First-principles data

With r²SCAN, we obtain for Cu2ZnSnSTe3 [Cm] a mean distance from the Zn site to its 4 nearest neighbours of 2.589 Å.